Calculated properties

## VPt₂Si₃ (No. 26)
PET-OMAD-S (machine-learned potential) results
unit cell volume (Z = 2): 169.0 Å³

## SbP₃N₄ (No. 8)
r2SCAN results
unit cell volume (16 atoms): 246.3 Å³

## GdRhSi (No. 62)
PBEsol results
volume of the conventional unit cell: 212.0 Å³
number of atoms in the cell: 12
volume per atom: 17.67 Å³

## TiNbCo₂Cu (No. 26)
LDA results
conventional cell volume: 128.3 Å³
number of formula units Z: 2